{"formula": "trigonal AlLiCs2F6", "sg": "No. 164", "xc": "the Bethe-Salpeter equation for an X-ray absorption spectrum (on r2SCAN's bands)", "cross-section at the first peak of the Li K edge by the Bethe-Salpeter equation [Mb]": 8.600}